Calculated properties

Formula  Space group  Case  Functional  Calculated Eg [eV]  lab value
TlGaSSe  C2/m  -1.5% uniaxial strain along [100]  SCAN+rVV10  0.47  -
InKGe2O6  C2/c  (0 0 1) face, d_slab = 10.9 Å  DFT (r2SCAN)  1.98  -
MnTeSe  F-43m  -  hybrid DFT (HSE06)  0.00  -
strontium metatantalate  C2/m  -  DFT (r2SCAN)  4.70  SrTa2O6 (phase not stated): band gap 4.4 eV (powder)
Ca2LaTi2O7  I4/mmm  -  hybrid DFT (HSE06)  0.00  -
NbCoGa2  P4/mmm  -1% uniaxial strain along [100]  HSE12s  0.00  -
RbIF2  R-3m  -  hybrid DFT (HSE06)  3.49  -
C5H6N4O  P2_1/c  -  hybrid DFT (HSE06)  3.51  -
NbSbTe  P4/nmm  on the lattice of PuSbTe  DFT (r2SCAN)  0.00  -
Fe15O16  C2/m  -  hybrid DFT (HSE06)  2.01  -
AlGa2N2P  Imm2  +1.5% biaxial strain parallel to (100)  DFT (PBEsol)  0.00  -
Ru2ZrSn  Fm-3m  -  hybrid DFT (HSE06)  0.48  -